DFT results

According to GGA-PBE, PbTe in P-6m2 has a volume of the conventional unit cell (Z = 1) of 71.62 Å³.
At the r²SCAN level, ScCo47Ga16 in Fmm2 shows a volume of the conventional unit cell of 2975 Å³ and a number of atoms in the cell of 256.
At the PET-MAD-S 1.6 (machine-learned potential) level, TiCuGa2 in Cmcm shows a cell volume (Z = 4) of 235.9 Å³.
According to SCAN+rVV10, Ir2SnPb in P-6m2 has a cell volume of 78.35 Å³ and a number of formula units Z of 1.
At the GGA-PBE level, Mn2O3 in Pbca shows a unit cell volume (80 atoms) of 848.0 Å³.
At the GGA-PBEsol level, Rb2Ag2CdHgSe4 in C222 shows a unit cell volume (20 atoms) of 529.6 Å³.
At the r²SCAN level, Ga2TeS in R3m shows a unit cell volume (hexagonal axes) of 265.2 Å³ and a number of formula units Z of 3.
According to SevenNet-0 (machine-learned potential), CsBrF in I4/mmm has a conventional cell volume of 389.9 Å³ and a number of atoms in the cell of 12.
At the HSE06+D3(BJ) level, Sc5N4 in R-3m shows a unit cell volume (hexagonal axes, 27 atoms) of 333.8 Å³.
According to r2SCAN+rVV10, Rb2CrSe2 in Ibam has a unit cell volume of 642.0 Å³ and a number of formula units Z of 4.
At the MACE-MPA-0 (machine-learned potential) level, LaZn2 in Imma shows a conventional cell volume (12 atoms) of 273.0 Å³.
According to r²SCAN, ThC in P6_3/mmc has a conventional cell volume of 74.52 Å³ and a number of formula units Z of 2.